| compound | symmetry | case | theory | remark | result |
|---|---|---|---|---|---|
| ScRhAu<sub>2</sub> | I4/mmm | - | DFT-r2SCAN | metallic, and in good metals electrons carry most of the heat | electronic thermal conductivity κ<sub>e</sub> at 300 K estimated using the Wiedemann-Franz law 46 W/m·K; bulk-to-shear modulus ratio 2.50; longitudinal elastic wave velocity (v<sub>l</sub>) 4.31 km/s; S-wave velocity V<sub>S</sub> 2.20 km/s; Debye sound velocity v<sub>D</sub> 2.47 km/s; T<sub>D</sub> 288 K; κ<sub>ph</sub>,min 0.74 W/m·K |
| NiAs-type AlP | P63/mmc | at 8 GPa | HSE12s | - | lowest optical-branch frequency at the BZ center (negative for an imaginary mode) 221.5 1/cm |
| EuAu<sub>2</sub>In<sub>4</sub> | Pnma | Eu-151 Mossbauer data | DFT-r2SCAN | - | Eu isomer shift δ (vs. EuF<sub>3</sub>) -10.8 mm/s; Eu quadrupole interaction eQV_zz 9.91 mm/s; principal EFG component V<sub>zz</sub> at the Eu site 7.89 ×10²¹ V/m²; asymmetry parameter of the electric field gradient at Eu 0.52 |
| a-Si<sub>0.58</sub>Zn<sub>0.27</sub>La<sub>0.15</sub>O<sub>1.655</sub> | - | - | r2SCAN+rVV10 | a learned potential made the glass | ρ 3.77 g/cm3 |
| Y<sub>2</sub>CuPdO<sub>6</sub> | P2<sub>1</sub>/c | - | r2SCAN+U | - | number of 2p electrons per oxygen atom in filled states 4.9; normalized first moment of the occupied O 2p projected density of states about the VBM -2.80 eV |
| YbMnSi | Pnma | - | DFT-r2SCAN | - | bare intraband plasma frequency ħω_p 1.20 eV; minimum unscreened plasma energy over polarizations 1.11 eV; energy of the lowest plasmon mode 15.18 eV; solar absorptance at zero transmittance 52 %; luminous transmittance of a 10 nm thick film 28 %; hyperbolic bandwidth 0.00 eV |
| P-3m1 BaMg2As2(10-11) on P42/mnm TiO2(100) | - | - | r2SCAN+rVV10 with HSE06 band edges | - | valence band offset ΔE<sub>v</sub> (positive if lower in TiO<sub>2</sub>) 2.72 eV; conduction band offset ΔE<sub>c</sub> (positive if lower in TiO<sub>2</sub>) 0.921 eV |
| Cd<sub>0.5</sub>Mg<sub>0.5</sub>Se | P6<sub>3</sub>mc | configurationally random alloy | r2SCAN+rVV10 | - | heat of formation -1.09 eV/atom |
| a-Ge<sub>0.24</sub>As<sub>0.3</sub>Te<sub>0.46</sub> | - | - | r2SCAN+rVV10 | a learned potential made the glass | ρ 5.19 g/cm3 |
| cristobalite-type boron phosphate | I-4 | neutral point defect V<sub>P</sub>, at the P-rich extreme | DFT-r2SCAN | - | formation energy before geometry optimization 16.24 eV; total magnetic moment change ΔM 1 μB |
| titanium monosulfide | P6<sub>3</sub>/mmc | - | DFT-HSE06 | - | density of states N(E) averaged over approximately E<sub>F</sub> ± 0.4 eV 0.358 states/eV per atom |
| Ta<sub>2</sub>O<sub>3</sub>(TeO<sub>3</sub>)<sub>2</sub> | P2<sub>1</sub>/c | point defect F<sub>O</sub>, on the 4e position, fractional coordinates 0.28, 0.07, 0.91 | r2SCAN with HSE06 band edges | further charges may be stable | ZPL (h⁺ capture at q = 0) 3.40 eV; relaxation energy for hole capture in charge state 0 1.64 eV; avg. phonon energy (h⁺ capture at q = 0) 47 meV; classical energy barrier for hole capture by multiphonon emission at charge 0 0.47 eV; luminescence peak if a centre of charge 0 captures a hole radiatively 1.76 eV; emission bandwidth at 300 K for hole capture by a center of charge 0 0.77 eV |